Simulation summary

crystal & space group & functional & result \\
\hline
Cu2Ti3CrS8 & R-3m & GGA-PBEsol & conventional cell volume (hexagonal axes) 713.1 Å³; number of atoms in the cell 42; volume per atom 16.98 Å³ \\
NaCl-type protactinium mononitride & - & GGA-PBEsol & conventional cell volume 118.1 Å³; number of formula units Z 4 \\
trigonal PtZr2S3Se3 & #156 & r²SCAN+D3(BJ) & conventional cell volume 204.2 Å³; number of formula units Z 1 \\
tetragonal CuInSb & #129 & MACE-MPA-0 (machine-learned potential) & conventional cell volume (Z = 2) 139.3 Å³ \\